Simulation summary

Ru2CuAl3 (P4/mmm) | LDA | cell volume V 76.68 Å³ | number of formula units Z 1 | volume per atom 12.78 Å³
FrUSe2 (P63/mmc) | r2SCAN+rVV10 | volume of the conventional unit cell (8 atoms) 275.7 Å³
Zr3AlN (Cmcm) | PBEsol | conventional cell volume 341.5 Å³ | number of atoms in the cell 20
Lu6Ge4O17 (P2/c) | r2SCAN | volume of the unit cell (Z = 2) 732.2 Å³ | volume per atom 13.56 Å³
Er6Co2Ga (Immm) | r2SCAN | conventional cell volume (Z = 4) 837.7 Å³
La4Ti5Te3O24 (P1) | r2SCANh | unit cell volume (Z = 1) 478.1 Å³
C15 YIr2 (Fd-3m) | PBEsol | unit-cell volume 420.5 Å³ | number of atoms in the cell 24
Mg4SiGe (P4/mmm) | HSE06 | unit cell volume 128.0 Å³ | number of formula units Z 1 | volume per atom 21.33 Å³
Mg16RhSn15O48 (R3) | r2SCANh | cell volume V (hexagonal axes, Z = 3) 2671 Å³
NiAlSb (Pmmn) | r2SCAN+rVV10 | conventional cell volume 1504 Å³ | number of formula units Z 26
Sc3S (Cmcm) | r2SCAN | cell volume V 320.0 Å³ | number of formula units Z 4 | volume per atom 20.00 Å³
RbMgBi (P4/nmm) | MACE-MPA-0 (machine-learned potential) | volume of the conventional unit cell 220.7 Å³ | number of atoms in the cell 6
InBiPCl (R3m) | SevenNet-l3i5+D3(BJ) (machine-learned potential) | cell volume V (hexagonal axes, 12 atoms) 325.2 Å³ | volume per atom 27.10 Å³
Cs2Li4Br5Cl (I-42m) | PET-OMAD-S (machine-learned potential) | unit cell volume 674.5 Å³ | number of formula units Z 2
LaGa (Pm-3m) | PET-MAD-S 1.6 (machine-learned potential) | volume of the unit cell 54.10 Å³ | number of formula units Z 1
BaPd2Ge2 (Cmcm) | r2SCAN | volume of the unit cell (Z = 4) 465.4 Å³ | volume per atom 23.27 Å³
RhAlSi (Pnma) | r2SCAN | cell volume 172.9 Å³ | number of atoms in the cell 12 | volume per atom 14.41 Å³
wurtzite AlAs (P63mc) | rVV10 | unit cell volume 95.67 Å³ | number of formula units Z 2
RuB (P-6m2) | r2SCAN | conventional cell volume 20.10 Å³ | number of atoms in the cell 2
KRuF6 (P312) | r2SCAN | unit cell volume (8 atoms) 147.6 Å³
LiMgLa2Ru2Si4 (C222) | PBEsol | unit cell volume 358.4 Å³ | number of formula units Z 2
MgZnHg4Se6 (Cm) | r2SCAN | unit cell volume 666.2 Å³ | number of formula units Z 2
Ta4Se3S3 (Pm) | r2SCAN | cell volume V 191.1 Å³ | number of formula units Z 1
3R-ZrCl2 (R3m) | r2SCAN+D4 | volume of the unit cell (hexagonal axes, 9 atoms) 196.7 Å³